Calculated properties

Crystal  Symmetry  System  Theory  Result
RbLi2CeI6  R3  -  r2SCAN+U  net magnetic moment μ 0.10 μB per atom
Nb1 Rh1 Ta4  Cmmm  -  r2SCAN  unscreened free-electron (Drude) plasma energy 4.96 eV; minimum Drude plasma frequency over polarization directions 3.98 eV; plasmonic quality factor −ε1/ε2 at 633 nm 0.12; fraction of incident sunlight absorbed by an opaque specimen 34 %; visible transmittance T_vis at a film thickness of 10 nm 13 %; avg. Im ε_inter for λ from 800 to 2500 nm 51
tetragonal MoO₂(100) on SrTiO₃(100)  -  -  r2SCAN+rVV10  minimum atom–atom distance between film and substrate 1.79 Å; interfacial dipole energy 1.25 eV
Nb1 Te5  Cmcm  -  rVV10  mean density of states in a window of roughly ±0.4 eV centred on EF 0.545 states/eV per atom; G_Hill 9.82 GPa; modulus of elasticity (Hill average) 25.91 GPa; ν_VRH 0.319
TlCu2PdCl8  P-1  -  HSE06  magnitude of the largest Cu magnetic moment within atomic spheres 0.33 Bohr magnetons; magnitude of the largest Cl magnetic moment within atomic spheres 0.10 Bohr magnetons
GeSi7  P-43m  B on Ge's site, in the growth that favours it most  r2SCAN with HSE06 band edges  formation energy E_f of the defect with charge 0 for a Fermi level at the top of the valence band 1.19 eV; formation energy E_f of the defect with charge -1 for a Fermi level at the top of the valence band 1.24 eV
SiO₂(100) (I4̄2d) on AlGaAs₂(100) [zincblende (110)]  -  -  r2SCAN+rVV10  minimum atom–atom distance between film and substrate 1.73 Å
Au1 Cu14 Zn1  Amm2  -  r2SCAN  bulk resistivity times mean free path along the axis where the product is largest 11.4 ×10⁻¹⁶ Ω m²